compound  space group  system  theory  result
NaH2PO4·2H2O  P212121  -  r²SCAN  theoretical Eg 6.0 eV
ScOBr (scandium oxybromide)  Pmmn, #59  -  r²SCAN+rVV10 shifted to the HSE06 gap  long-wavelength limit of the optical refractive index n∞ 1.94; high-frequency dielectric constant 3.77; refractive index at 589 nm 1.98; Δn (long-wavelength limit) 0.164; optical anisotropy Δn (589 nm) 0.187; Abbe value 30
As2 Bi2 Hg1 Zn1  Pm, #6  -  PET-OMat-S (machine-learned potential)  frequency of the lowest Γ-point optical mode (negative values denote imaginary frequencies) 24.66 cm^-1
BaNiNpSe3  Cmcm  -  r²SCAN+rVV10  magnetization 0.23 T; spin polarization P at the Fermi energy 100 %
As2 F12 Pd1  P-1, #2  (01-1)-oriented surface, terminated by F over F and F  r²SCAN+rVV10  magnetization integrated within the sphere around each topmost Pd atom 1.45 μ_B
Se7 Sn8 Te1  Cm, #8  -  SOGGA  theoretical Eg 0.5 eV
Nd3Te4  I-43d  -  r²SCAN+rVV10  Nd phonon band center 80 cm^-1; Te phonon band center 100 cm^-1
Mo3 Os1 Ta4  Pmmm, #47  (111)-oriented surface  r²SCAN  E_vac − EF 4.4 eV